Computed values

Yb<sub>2</sub>CdS<sub>4</sub> thiospinel was studied in vdW-DF-cx, where its cell volume V equals 1349 Å³ and its number of atoms in the cell equals 56.
YAlSi2O7 in C2 was studied in r²SCAN, where its cell volume V equals 240.2 Å³ and its number of atoms in the cell equals 22.
Mg<sub>3</sub>Ti<sub>2</sub>B<sub>10</sub> in P6/mmm was studied in r²SCAN, where its cell volume V (30 atoms) equals 273.6 Å³.
Within PBE, CuCrAsBr in R3m is found to have a cell volume V (hexagonal axes) of 248.7 Å³ and a number of atoms in the cell of 12.
Within r²SCAN+D4, monazite SmPO<sub>4</sub> is found to have a cell volume V of 282.5 Å³ and a number of formula units Z of 4.
Within r²SCAN+U, Co2MnWO6 in R3 is found to have a cell volume V (hexagonal axes, Z = 3) of 329.7 Å³.
Within r²SCAN, InZrN in P-4m2 is found to have a cell volume V of 820.8 Å³ and a number of formula units Z of 16.
TaRu3 in Pm-3m was studied in PET-OMAD-S (machine-learned potential), where its cell volume V equals 57.13 Å³, its number of formula units Z equals 1 and its volume per atom equals 14.28 Å³.
MnP4O11 in P21/c was studied in r²SCAN+U, where its cell volume V equals 887.7 Å³, its number of formula units Z equals 4 and its volume per atom equals 13.87 Å³.
NbNO in I4<sub>1</sub>md was studied in PBEsol, where its cell volume V equals 155.9 Å³ and its number of atoms in the cell equals 12.
Li3NbO4 in I-43m was studied in r²SCAN, where its cell volume V equals 592.0 Å³, its number of atoms in the cell equals 64 and its volume per atom equals 9.250 Å³.
MgHg<sub>2</sub>ZnTe<sub>3</sub>S in Cm was studied in PET-OMat-S (machine-learned potential), where its cell volume V equals 504.0 Å³ and its number of atoms in the cell equals 16.
Within PBE, Cs<sub>2</sub>Ge<sub>2</sub>Cl<sub>3</sub>Br<sub>3</sub> in P-4m2 is found to have a cell volume V of 330.6 Å³ and a number of formula units Z of 1.
Within r²SCAN, SrCaBiF<sub>2</sub> in I4mm is found to have a cell volume V of 219.8 Å³, a number of formula units Z of 2 and a volume per atom of 21.98 Å³.
Co2Ge in Pnma was studied in r²SCAN, where its cell volume V equals 136.1 Å³ and its number of atoms in the cell equals 12.
ZrVSi<sub>2</sub> in Pmmm was studied in PET-OMat-S (machine-learned potential), where its cell volume V equals 62.47 Å³ and its number of atoms in the cell equals 4.